Calculated properties

compound  symmetry  method  remark  calculated binding energy of the exciton associated with the optical gap [eV]
Ca2MgP2  Pnma  the Wannier-Mott model (on r2SCAN's masses and permittivity)  -  0.06
CaLa2Te4  I-42d, no. 122  the Wannier-Mott model (on r2SCAN's masses and permittivity)  by the Wannier-Mott model  0.03